Within r2SCAN meta-GGA, Nb2PdPt [Cmmm] is found to have a reflectance at 450 nm of 51 %, a reflectance at 550 nm of 64 %, a reflectance at 633 nm of 66 % and a reflectance at 650 nm of 66 %. Within r2SCAN meta-GGA, MgRhGa [P-6m2] is found to have a reflectance at 450 nm of 56 %, a reflectance at 550 nm of 57 %, a reflectance at 633 nm of 57 % and a reflectance at 650 nm of 57 %. Within r2SCAN meta-GGA, Ti6RuAl [C2/m] is found to have a reflectance at 450 nm of 57 %, a reflectance at 550 nm of 55 %, a reflectance at 633 nm of 57 % and a reflectance at 650 nm of 57 %. CaCuGa [C2/m] was studied in r2SCAN meta-GGA, where its reflectance at 450 nm equals 56 %, its reflectance at 550 nm equals 60 %, its reflectance at 633 nm equals 63 % and its reflectance at 650 nm equals 63 %.